When C4H2ON3ClF6 (No. 2) is calculated with r2SCAN+D4, the magnetic moment is 0.00 μB/formula unit.